First-principles data

r2SCAN predicts that the Ti-Nb-Mo-Pb compound Ti₈Nb₈Mo₁₅Pb in Immm, #71 has a mean density of states in a window of roughly ±0.4 eV centred on EF of 1.021 states/eV per atom. r2SCAN gives the Ag-Zn-Al compound Ag₅Zn₂Al₅ in C2/m, #12 an Ag 4d projected DOS at the Fermi level (states/eV per Ag atom) of 0.050, a Zn 3d projected DOS at the Fermi level (states/eV per Zn atom) of 0.007 and an Al 3p projected DOS at the Fermi level (states/eV per Al atom) of 0.25. r2SCAN+U gives the aluminum titanium oxide AlTi₂O₅ in Cmcm, #63 a theoretical derivative of the smallest direct gap with respect to ln V of -3.59 eV, a relative change in magnetic moment per unit volumetric strain, (dM/M)/(dV/V) of 0.40 and a B of 198 GPa. r2SCAN gives Na2LiMgB6C6 in P312 an E_f of -0.18 eV/atom. r2SCAN gives the cobalt aluminum silicide Co₆AlSi in P4/mmm, #123 a shear modulus μ of 105 GPa, an elastic modulus of 270 GPa, a Poisson's coefficient ν of 0.28, a density of 7.73 g cm⁻³, a B of 208 GPa and a universal elastic anisotropy (AU) of 1.0. r2SCAN+rVV10 gives Sn-119 Moessbauer spectrometry of cesium plutonium tin telluride CsPuSnTe₃ in P2₁/m, #11 a δ(Sn) relative to CaSnO₃ or SnO₂ of 2.87 mm/s, a quadrupole splitting ΔEQ of Sn of 0.82 mm/s, an electric field gradient (EFG) Vzz at tin nuclei of -9.58 ×10²¹ V/m² and a ηQ(Sn) of 0.41. r2SCAN gives the barium titanium tantalum oxide Ba₃TiTa₄O₁₅ in Pc, #7 an E_f of -3.30 eV/atom. PBEsol predicts that Cs₄BaSr₃As₂Sb₂ in Fmm2, #42 has an E_f of -0.80 eV/atom. PBEsol predicts that the barium lanthanum hafnium oxide BaLaHf₂O₅ in P4/mmm, #123 has a lowest optical phonon frequency at Γ (imaginary shown as negative) of 72.82 1/cm, a phonon contribution to the basal-plane electrical resistivity at 300 K of 59.73 micro-ohm cm, a c-axis electron-phonon resistivity at 300 K of 341.1 micro-ohm cm and an electron mean free path λ (300 K) of 4.699 nm. PBEsol predicts that Ti6AlSn in P-6m2 (1 + 1 superlattice) has a volume of 16.8 Å³/atom. r2SCAN+SOC predicts that a phosphorus substitutional on nitrogen (next to 6 Nb) in zirconium niobium nitride ZrNb₃N₄ in P-6m2, #187 (1 out of 16) has a mean density of states in a window of roughly ±0.4 eV centred on EF of 0.279 states/eV per atom. r2SCAN+rVV10 predicts that the calcium tin arsenide Ca₂SnAs₂ in P4/mbm, #127 has a small-sphere absorption in water over the 400–700 nm range of 12 μm²/μm³ and a small-sphere absorption in water over the 700–1350 nm range of 11 μm²/μm³.